Calculated properties

Formula & Symmetry & Case & measured & Functional & Remark & Result \\
\hline
TiVAl & P63/mmc & - & - & r2SCAN & - & largest local spin moment inside an integration sphere 1.83 Bohr magnetons \\
LaCuHf2N4 & Cmcm & - & - & HSE06 & - & computed bandgap 1.09 eV \\
Ti-Ir-Cu compound Ti₂IrCu & No. 225 & - & - & r2SCAN & - & computed bandgap 0.00 eV \\
Nb-Mo-Al compound Nb₃MoAl₄ & No. 42 & - & - & vdW-DF2 & - & computed bandgap 0.00 eV \\
NaCl-type GaN & - & - & GaN (wurtzite, P63mc): band gap 3.4 eV (at Γ) & TM & - & computed largest energy gap near the Fermi level 0.871 eV; computed HOMO-LUMO energy gap ΔEHL 0.871 eV \\
AuZn5 & P21/m & - & - & r2SCAN & - & cell volume per atom 15.0 Å^3/atom \\
cubic AlPt₃ & - & biaxially strained by -3.6% in the (001) plane, cell otherwise fixed & - & PET-OMAD-S (machine-learned potential) & - & strain energy per atom 66.36 meV atom⁻¹; average in-plane normal stress (+ tensile, − compressive) -22.72 GPa \\
Ba₅InSe₆ (barium indium selenide) & No. 12 & - & - & r²SCAN+rVV10 & - & cell volume per atom 34.5 Å^3/atom \\
S₃SeSnZr & No. 31 & - & - & HSE06+D3 & - & cell volume per atom 24.5 Å^3/atom \\
CaRu₃B₂ (calcium ruthenium boride) & No. 191 & 99Ru Mössbauer spectrum & - & r2SCAN & - & isomer shift (IS) at the Ru site relative to Ru metal -0.18 mm/s; e²qQ for Ru 0.73 mm/s; main component Vzz of the EFG tensor at Ru 9.42 ×10²¹ V/m²; EFG asymmetry (Ru) 0.90 \\
La3Pd4Al7 & C2/m & - & - & r2SCAN & - & colour parameter L* 81; a* 2; color parameter b* 5; C* (CIELAB color) 5 \\
Cr-Co-Ir compound Cr₂CoIr & No. 25 & - & - & r2SCAN & - & DOS at EF 0.67 per eV per atom \\
AgAsRb₂S₄ & No. 2 & electron carriers & - & r²SCAN+SOC & - & thermopower S with 1e+18 carriers/cm³ at 900 K -649 uV/K; thermopower S with 1e+19 carriers/cm³ at 900 K -451 uV/K; thermopower S with 1e+20 carriers/cm³ at 900 K -263 uV/K; thermopower S with 1e+21 carriers/cm³ at 900 K -109 uV/K \\
Zr3W3N4 & C2 & (100) surface, 11.8 Å film & - & r²SCAN+SOC & doubtful: it includes the strain energy of another functional's geometry & surface energy per unit area 2.04 J/m2 \\
La-Hf-Pd compound LaHfPd₂ & No. 123 & - & - & r2SCAN & - & average QTAIM charge of La 1.19 e; average QTAIM charge of Hf 1.71 e; average QTAIM charge of Pd -1.45 e \\
C20H14Br2O2 & P-1 & - & - & r²SCAN+rVV10 & - & density of states effective mass for electrons 7.5 m_e; Nc at 300 K 5.2e+20 cm⁻³; CB1–CB2 separation 0.01 eV; hole effective mass mh* 11 m_e; mdh* 8.1 m_e; VB effective density of states at 300 K 5.8e+20 cm⁻³ \\